DFT results

r²SCAN gives Fe2Ga (space group Pnma) a D<sub>calc</sub> of 8.08 g/cc, an energy above the lowest-energy combination of other phases of 26 meV per atom, a cohesion energy of 4.15 eV atom⁻¹ and a total DOS at the Fermi energy of 0.41 per eV per atom.